crystal & symmetry & method & unit-cell volume [Å³] & number of atoms in the cell \\
\hline
PtAgCu4 & Pm & GGA-PBE & 81.29 & 6 \\